Computed values

We ran LAK on Ga4BSb5 (Imm2) and found that its harmonic mean of the directional hole effective masses is 0.089 m_0. We ran r2SCAN meta-GGA on CaPtAu2Ga4 (R-3m) and found that its Im ε_inter at ħω = 0.5 eV is 40, its Im ε_inter at ħω = 0.75 eV is 23, its Im ε_inter at ħω = 1 eV is 24, its Im ε_inter at ħω = 1.25 eV is 34, its Im ε_inter at ħω = 1.5 eV is 25 and its Im ε_inter at ħω = 2 eV is 25. When Mg3Co4Si4 (I-43m) is calculated with r2SCAN meta-GGA, the mean Bader atomic volume of magnesium is 6.4 Å^3, the mean Bader atomic volume of cobalt is 16.7 Å^3 and the mean Bader atomic volume of silicon is 18.6 Å^3. We ran r2SCAN meta-GGA on tetragonal Y₃Pt₁₂Zn (P4/mmm) and found that its Im ε_inter at ħω = 0.5 eV is 75, its Im ε_inter at ħω = 0.75 eV is 48, its Im ε_inter at ħω = 1 eV is 31, its Im ε_inter at ħω = 1.25 eV is 26, its Im ε_inter at ħω = 1.5 eV is 19 and its Im ε_inter at ħω = 2 eV is 22.